Computed values

| formula | symmetry | system | functional | result |
|---|---|---|---|---|
| triclinic CrV2O6 | P-1 | - | HSE06 | calculated band gap 2.49 eV |
| Be5Te3Se2 | I-4m2 | at 600 K | r2SCAN | lattice thermal conductivity within one 100 nm grain (a) 12 W/(m K); lattice thermal conductivity within one 100 nm grain (b) 12 W/(m K); lattice thermal conductivity within one 100 nm grain (c) 5.2 W/(m K) |